InVO4 in Cmcm by DFT (r2SCAN) → slope of the VB edge energy vs. temperature at room temperature in a fixed cell 0.35 meV/K, VBM ZPR (fixed lattice) 220 meV, valence band edge shift at room temperature (fixed lattice) 279 meV
BeP2 in C2/c by DFT (r2SCAN) → conduction band edge slope dE_c/dT at room temperature with fixed lattice parameters -0.12 meV/K, ZPR_c at fixed lattice constants -49 meV, conduction band edge shift at room temperature (fixed lattice) -67 meV
Cu2CaS2 in P-3m1 by DFT (r2SCAN) → slope of the VB edge energy vs. temperature at room temperature in a fixed cell 0.08 meV/K, VBM ZPR (fixed lattice) 35 meV, valence band edge shift at room temperature (fixed lattice) 45 meV
delafossite AlAgO2 in R-3m by DFT (r2SCAN) → conduction band edge slope dE_c/dT at room temperature with fixed lattice parameters -0.23 meV/K, ZPR_c at fixed lattice constants -109 meV, conduction band edge shift at room temperature (fixed lattice) -154 meV
Li6WN4 in P42/nmc by DFT (r2SCAN) → conduction band edge slope dE_c/dT at room temperature with fixed lattice parameters -0.24 meV/K, ZPR_c at fixed lattice constants -236 meV, conduction band edge shift at room temperature (fixed lattice) -267 meV
NbTa3Li4O12 in R3 by DFT (r2SCAN) → slope of the VB edge energy vs. temperature at room temperature in a fixed cell 0.52 meV/K, VBM ZPR (fixed lattice) 334 meV, valence band edge shift at room temperature (fixed lattice) 424 meV
ZnSrAsO in P-3m1 by DFT (r2SCAN) → conduction band edge slope dE_c/dT at room temperature with fixed lattice parameters -0.09 meV/K, ZPR_c at fixed lattice constants -36 meV, conduction band edge shift at room temperature (fixed lattice) -54 meV
orthorhombic PbO by DFT (r2SCAN) → conduction band edge slope dE_c/dT at room temperature with fixed lattice parameters -0.21 meV/K, ZPR_c at fixed lattice constants -79 meV, conduction band edge shift at room temperature (fixed lattice) -117 meV
InMgF5 in C2/c by DFT (r2SCAN) → slope of the VB edge energy vs. temperature at room temperature in a fixed cell 1.30 meV/K, VBM ZPR (fixed lattice) 570 meV, valence band edge shift at room temperature (fixed lattice) 800 meV